First-principles data

## LaRuB2 (Cmcm, orthorhombic)
DFT (r2SCAN) results
electrons per atom (filled shells, B 2p): 2.4
band centre from the Fermi level (filled shells, B 2p): -4.90 eV

## AuAsTe (Pca21, orthorhombic), neutral V_{Te} defect, 24-atom supercell
rVV10 results
density of states within about 0.4 eV of the Fermi level: 0.361 states/eV per atom

## MnZrO3 (R-3, rhombohedral)
BLYP results
largest spin moment on one atom: 4.487 μB

## Mg3NbAu4 (P4/mmm, tetragonal)
BLYP results
density of states within about 0.2 eV of the Fermi level: 0.458 states/eV per atom

## InAs0.375P0.4375Sb0.1875/GaSb on GaSb(001)
HSE06 + SOC results
electron barrier from the first layer into the second: 0.652 eV
hole barrier from the first layer into the second: -0.515 eV
theoretical first layer's gap: 0.452 eV
theoretical second layer's gap: 0.589 eV

## HgZn3Se2Te2 (P3m1, trigonal), P_{Se} defect (next to 4 Zn), 1 out of 8
DFT (r2SCAN) results
lattice constant a: 4.189 Å
lattice constant c: 14.15 Å
mean distance from the doped site to its 4 nearest neighbours: 2.329 Å
change in volume per atom: -1.261 %

## Ba5BiSbO2 (P4/mmm, tetragonal), holes
HSE06 + SOC results
highest power factor over relaxation time (with a coefficient of at least 100 microvolt per K, 300 K): 3.2 ×10¹⁰ W/(m K² s)

## ScNi3 (P63/mmc)
DFT (r2SCAN) results
site moments (Sc): -0.07 μB
site moments (Ni): 0.27 μB

## amorphous Si35In12Te53
r2SCAN+rVV10 results
remark: a learned potential made the glass; this method failed its lab check; its conductivities tend to be low
Allen-Feldman thermal conductivity (600 K): 0.126 W/(m K)

## SnIn2GeP4 (Fmm2), neutral P vacancy (site 1 of 2), 32-atom cell
HISS results
density of states within about 0.4 eV of the Fermi level: 0.102 states/eV per atom

## Ag3Bi3TiSe8 (R-3m, rhombohedral)
r2SCAN+rVV10 results
field gradient Vzz (Ag): -0.77 ×10²¹ V/m²
field gradient's asymmetry (Ag): 0.69
field gradient Vzz (Bi): 5.55 ×10²¹ V/m²
field gradient's asymmetry (Bi): 0.26
quadrupole coupling size (Bi): 56.7 MHz
highest NQR line (Bi): 9.39 MHz

## Mg2Sn3O8 (C2/m, monoclinic)
DFT (r2SCAN) results
vibrational free energy (50 K): 70 meV/atom
vibrational free energy (100 K): 69 meV/atom
vibrational free energy (200 K): 61 meV/atom
vibrational free energy (298 K): 47 meV/atom
vibrational free energy (600 K): -32 meV/atom
vibrational free energy (1000 K): -192 meV/atom

## (130) LuAlO3 surface (Imma, orthorhombic), terminated by half a layer of LuO over O, from the bulk band edges
hybrid DFT (HSE06) results
surface electron affinity: 0.78 eV

## GdSc3(BO3)4 (R32, rhombohedral)
DFT (r2SCAN) results
nearest neighbours (B–O): 1.37 Å
nearest neighbours (Sc–O): 2.08 Å
nearest neighbours (Gd–O): 2.40 Å

## Pb3SnTe4 (P4/mmm)
r2SCAN + SOC results
remark: The undoped crystal's own electrons and holes change the coefficient by 10 μV/K or more up to 10¹⁹ per cm³ at 300 K, up to 10¹⁹ at 600 K and up to 10²⁰ at 900 K, and the second set's often at heavier doping and lower temperature too. Those values, of which some even have their sign reversed, hang on the gap, and on giving electrons and holes the same relaxation time. r2SCAN usually makes a gap too narrow. HSE06 gives these bands a gap of 0.06 eV
undoped conductivity over relaxation time (300 K): 1.3 ×10¹⁸ per Ω m s
undoped conductivity over relaxation time (600 K): 3.6 ×10¹⁸ per Ω m s
undoped conductivity over relaxation time (900 K): 7.5 ×10¹⁸ per Ω m s

## SiSn (P-3m1, trigonal), +2% axial strain along [11-20] at fixed cross-section
evGW@r2SCAN results
remark: doubtful
theoretical band gap: 0.63 eV

## TlCd2MnBr8 (P-1, triclinic)
r2SCAN+U+rVV10 results
net moment: 0.33 μB/atom

## La6Au3N2 (I4/mmm, tetragonal)
DFT (r2SCAN) results
states at the Fermi level per eV per atom of its element (La 5d): 1.37
states at the Fermi level per eV per atom of its element (La 4f): 0.11
states at the Fermi level per eV per atom of its element (Au 5d): 0.096
states at the Fermi level per eV per atom of its element (N 2p): 0.15

## SmYNBr3 (C2/m, monoclinic)
r2SCAN+rVV10 results
nearest neighbours (Y–N): 2.23 Å
nearest neighbours (Sm–N): 2.36 Å
nearest neighbours (Y–Br): 2.90 Å
nearest neighbours (Sm–Br): 2.98 Å

## C30H28CuN8O6S2 (P-1, triclinic)
hybrid DFT (HSE06) results
theoretical band gap: 2.70 eV

## Rb2SrNp2O7 (I4/mmm)
r2SCAN+U results
energy above hull: 41 meV/atom
density: 6.60 g/cm³

## CrCuTe4 (P2/m), -3% biaxial strain in the (100) plane
DFT (PBEsol) results
volume: 23.8 Å³/atom

## Sc2Se3 (C2/m, monoclinic), V_{Sc} defect, Wyckoff position 2d (0, 0.5, 0.5)
r2SCAN with HSE06 band edges results
transition level above valence band (+1/-1): 0.19 eV
transition level below conduction band (+1/-1): 1.21 eV
transition level above valence band (-1/-3): 0.27 eV
transition level below conduction band (-1/-3): 1.13 eV

## Ca2NiCoN2 (P42/mnm), neutral N vacancy
DFT (r2SCAN) results
change of the net moment by a vacancy: 1.01 μB